Calculated properties

According to CHGNet 0.3.0 (machine-learned potential), tetragonal AgInS2 has a cell volume of 404.1 Å³ and a number of formula units Z of 4.
According to r2SCAN meta-GGA, Cr4GaAlC2 (P-6m2, no. 187) has a unit cell volume of 90.40 Å³, a number of atoms in the cell of 8 and a volume per atom of 11.30 Å³.
According to DFT (PBEsol), VPtAl (F-43m, no. 216) has a cell volume V of 198.2 Å³ and a number of atoms in the cell of 12.
At the r2SCAN+rVV10 level, Bi8Mo7Se14S12 (P3) shows a unit-cell volume of 1016 Å³, a number of atoms in the cell of 41 and a volume per atom of 24.78 Å³.
At the DFT (PBE) level, ScC2 (P6/mmm, no. 191) shows a unit cell volume (Z = 1) of 25.13 Å³.
According to PET-OMat-S (machine-learned potential), AlB3N2P2 (Imm2, no. 44) has a unit cell volume of 235.6 Å³ and a number of atoms in the cell of 16.
At the DFT (PBE) level, In3ScN4 (P-43m, no. 215) shows a volume of the unit cell (8 atoms) of 125.7 Å³.
At the r2SCAN+D4 level, C7H9N (Fdd2, no. 43) shows a unit cell volume of 1237 Å³ and a number of atoms in the cell of 136.
At the rev-vdW-DF2 level, NbV3Se6Te2 (P3m1) shows a unit cell volume (12 atoms) of 262.1 Å³ and a volume per atom of 21.84 Å³.
According to r2SCAN+rVV10, KNaPdF4 (Pmmm) has a unit cell volume (7 atoms) of 107.8 Å³.
At the DFT (PBEsol) level, HfTi3Rh4Si4 (Pm, no. 6) shows a unit cell volume of 173.5 Å³ and a number of formula units Z of 1.
At the MACE-MPA-0 (machine-learned potential) level, Hf2GeSiO8 (P3m1, no. 156) shows a volume of the conventional unit cell of 290.8 Å³ and a number of atoms in the cell of 12.